{"formula": "ZrAgYS₄", "sg": "Imma, orthorhombic", "xc": "r2SCAN", "energy above the hull (EAH) [meV per atom]": 0.0, "cohesive energy per atom [eV/atom]": 5.18, "ρ [g/cm^3]": 4.17}